Simulation summary

Crystal, Symmetry, Theory, Result
AgNaS5, "P2/c, No. 13", r2SCAN+rVV10, Na-site Vzz 1.11 ×10²¹ V/m²; quadrupole asymmetry parameter for sodium 0.19; modulus of the sodium nuclear quadrupole coupling e²Qq/h 2.78 MHz; frequency of the uppermost Na NQR line 1.40 MHz; Ag-site Vzz -19.7 ×10²¹ V/m²; quadrupole asymmetry parameter for silver 0.47
La6NbO12, R-3, r2SCAN meta-GGA, La-site Vzz -12.0 ×10²¹ V/m²; quadrupole asymmetry parameter for lanthanum 0.86; modulus of the lanthanum nuclear quadrupole coupling e²Qq/h 59.5 MHz; frequency of the uppermost La NQR line 11.7 MHz; Nb-site Vzz 8.50 ×10²¹ V/m²; quadrupole asymmetry parameter for niobium 0.00
K3Np2Te6Tl, "C2/m, No. 12", r2SCAN+rVV10, Tl-site Vzz -1.10 ×10²¹ V/m²; quadrupole asymmetry parameter for thallium 0.92
low-cristobalite AlO4P, "C2221, No. 20", r2SCAN meta-GGA, Al-site Vzz -0.33 ×10²¹ V/m²; quadrupole asymmetry parameter for aluminum 0.77; modulus of the aluminum nuclear quadrupole coupling e²Qq/h 1.19 MHz; frequency of the uppermost Al NQR line 0.326 MHz; P-site Vzz 0.48 ×10²¹ V/m²; quadrupole asymmetry parameter for phosphorus 0.65
Ca3Pd2In2, Pbcm, r2SCAN meta-GGA, Pd-site Vzz 9.79 ×10²¹ V/m²; quadrupole asymmetry parameter for palladium 0.69; modulus of the palladium nuclear quadrupole coupling e²Qq/h 156 MHz; frequency of the uppermost Pd NQR line 43.5 MHz
RuTeSe, Fdd2, r2SCAN meta-GGA, Se-site Vzz 23.4 ×10²¹ V/m²; quadrupole asymmetry parameter for selenium 0.24
BaS3Te, "Pnma, No. 62", r2SCAN+rVV10, Ba-site Vzz -2.72 ×10²¹ V/m²; quadrupole asymmetry parameter for barium 0.02; modulus of the barium nuclear quadrupole coupling e²Qq/h 15.5 MHz; frequency of the uppermost Ba NQR line 7.75 MHz; Te-site Vzz -34.9 ×10²¹ V/m²; quadrupole asymmetry parameter for tellurium 0.05
BrFr6H5, "C2/m, No. 12", r2SCAN+rVV10, Br-site Vzz -0.44 ×10²¹ V/m²; quadrupole asymmetry parameter for bromine 0.65; modulus of the bromine nuclear quadrupole coupling e²Qq/h 3.29 MHz; frequency of the uppermost Br NQR line 1.76 MHz